Computed values

Ti2SbN (No. 194) | DFT (r2SCAN) | spectral extent of optical hyperbolicity: 0.00 eV | average interband ε₂ between 800 and 2500 nm: 38
wurtz-stannite Ag2ZnSiS4, (001) plane strained biaxially by -2% | DFT-PBEsol | volume per atom: 19.7 Å3/atom
fergusonite YNbO4 | DFT (r2SCAN) | frequency of the most intense IR-active phonon: 584 cm-1 | integrated molar absorption coefficient of the strongest IR band: 1494 km/mol | total IR intensity: 6668 km/mol | wavenumber of the highest-lying longitudinal polar phonon: 844 cm-1
Nb2NiB2 (No. 65) | DFT (r2SCAN) | orbital-resolved DOS at E_F for Nb 4d (eV⁻¹ per Nb atom): 0.66 | orbital-resolved DOS at E_F for Ni 3d (eV⁻¹ per Ni atom): 0.87 | orbital-resolved DOS at E_F for B 2p (eV⁻¹ per B atom): 0.058
Pm-3m Ca3PN(100) on Pnma SrCaGe(100) | r2SCAN+rVV10 | work of separation per unit area: 1.34 J/m^2 | shortest interatomic distance across the interface: 2.31 Å | interfacial dipole energy: -0.08 eV
BiCr(PO4)2 (No. 164) | r2SCAN+U (remark: has imaginary modes) | frequency of the most unstable phonon mode: -98 cm-1 | highest phonon frequency ω_max: 1195 cm-1 | highest zone-centre LO frequency: 1152 cm-1
K2Pa2Te5 (No. 64) | r2SCAN+rVV10 | electron effective mass m_e* along the b direction: 0.83 mₑ | electron m* (∥ c): 1.6 mₑ | electron mass parallel to the a-axis: 23 mₑ
ordered In0.875Al0.125As (No. 216), point defect As_In, position 4a, x/a = 0, y/b = 0, z/c = 0 | r2SCAN+rVV10 with HSE06 band edges (remark: further charges may be stable) | (+/0) charge transition level above the VBM: 0.61 eV | (+/0) charge transition level below the CBM: 0.09 eV
Sr3ScP3 (No. 14), point defect S_P, site multiplicity 4, Wyckoff letter e, coordinates 0.38 0.08 0.66 | r2SCAN+rVV10 with HSE06 band edges (remark: further charges may be stable) | luminescence band width at 300 K for capture of a hole by the defect with charge 0: 0.25 eV
(01-11) V3Cr2Ga surface (No. 164), NSP calculation | DFT-PBEsol | specific surface energy: 3.02 J/m^2
(001) Y4PtS2 surface (No. 63), outermost layer a half-occupied layer of Y, subsurface S, Y and S and, on the other side, outermost layer a half-occupied layer of Y, subsurface YPt | DFT (r2SCAN) | average surface energy: 1.20 J/m^2 | average tensile surface stress (τ_11 + τ_22)/2: -0.1 N/m
C4H8AgNO2S (No. 19) | r2SCAN+rVV10 | bulk elastic modulus: 22 GPa
NdOBr (P4/nmm) | hybrid DFT (HSE06) (remark: 4f levels left out) | calculated electronic band gap: 5.62 eV
TiV2 (No. 139) | r2SCAN with spin–orbit coupling | m_orb(V) for M ∥ [1 −1 0]: -0.019 μB | orbital moment μ_L of V for spins parallel to the c axis: -0.020 μB
VI2 (No. 166) | hybrid DFT (HSE06) | magnitude of the largest V magnetic moment within atomic spheres: 2.70 μB
YPd2B (No. 180) | DFT (r2SCAN) | plasma frequency ω_p: 1.60 eV | v_F,rms: 2.63 ×10⁵ m/s | ρ·λ: 57.6 ×10⁻¹⁶ Ω m² | plasma frequency along the direction where it is lowest: 1.26 eV | ω_p,max: 2.12 eV | resistivity scaling figure of merit ρλ for the best axis: 37.7 ×10⁻¹⁶ Ω m²
Na2HOBr (No. 11) | DFT (r2SCAN) | average distance from Br to its 2 nearest neighbors: 2.772 Å
MgZn2IrO6 (No. 146) | DFT (r2SCAN) | rate of change of the band gap with pressure: -8.1 meV/GPa | calculated bandgap volume deformation potential α_V: 1.36 eV | calculated dE_g^dir/d ln V: 1.25 eV | d(log moment)/d(log volume): 0.31 | bulk modulus of elasticity: 167 GPa
FeCo3 (P4/mmm) | DFT (r2SCAN) | max. atomic moment: 2.99 μB | spontaneous magnetization: 2.23 T | magnitude of the spin polarization at the Fermi level: 69 % | magnetic energy difference ΔE = E_other − E_FM (lowest-energy other order): 150 meV per magnetic atom
Nb4SnC2Te (No. 187) | DFT (r2SCAN) | absorptive part of the interband relative permittivity at 0.5 eV: 58 | absorptive part of the interband relative permittivity at 0.75 eV: 33 | absorptive part of the interband relative permittivity at 1 eV: 46 | absorptive part of the interband relative permittivity at 1.25 eV: 34 | absorptive part of the interband relative permittivity at 1.5 eV: 28 | absorptive part of the interband relative permittivity at 2 eV: 20
Eu2ThH8 (Immm), 151Eu Mössbauer spectrum | DFT (r2SCAN) | isomer shift at Eu nuclei (EuF3 standard): -9.5 mm/s | quadrupole coupling eQV_zz at the Eu site: 5.62 mm/s | EFG tensor eigenvalue V_zz for Eu: 4.48 ×10²¹ V/m² | Eu quadrupolar asymmetry parameter η_Q: 0.19
Pm-3m LaZn(110) on P-4m2 Si3Ge(112) [diamond structure (110)] | r2SCAN+rVV10 (remark: this method failed a lab check: work of separation) | work of separation per unit area: 2.70 J/m^2
Ba3Ga2Sb4 (No. 12) | r2SCAN with spin–orbit coupling (remark: The undoped crystal's own electrons and holes change the coefficient by 10 μV/K or more up to 10²⁰ per cm³ at 300 K, up to 10²¹ at 600 K and up to 10²¹ at 900 K, and the second set's often at heavier doping and lower temperature too. Those values, of which some even have their sign reversed, hang on the overlap, and on giving electrons and holes the same relaxation time. r2SCAN can close a real gap. HSE06 gives these bands no gap) | undoped Seebeck coefficient along the third-best conducting direction at 300 K: -4 μV/K | undoped Seebeck coefficient along the third-best conducting direction at 900 K: 23 μV/K
La3Ir2Ga2 (No. 57) | DFT (r2SCAN) | orbital-resolved DOS at E_F for La 5d (eV⁻¹ per La atom): 0.52 | orbital-resolved DOS at E_F for La 4f (eV⁻¹ per La atom): 0.075 | orbital-resolved DOS at E_F for Ir 5d (eV⁻¹ per Ir atom): 0.25 | orbital-resolved DOS at E_F for Ga 4s (eV⁻¹ per Ga atom): 0.024 | orbital-resolved DOS at E_F for Ga 4p (eV⁻¹ per Ga atom): 0.45